Computed values

Formula; Symmetry; Functional; R2SCAN gap with the coupling [eV]
Cs2PbF8; No. 12; r2SCAN+SOC; 3.12
KNpF8; P4/nmm; r2SCAN+SOC; 1.47
RbNaSiF6; P312; r2SCAN+SOC; 7.69
NaCu3ZrTe4; No. 215; r2SCAN+SOC; 1.70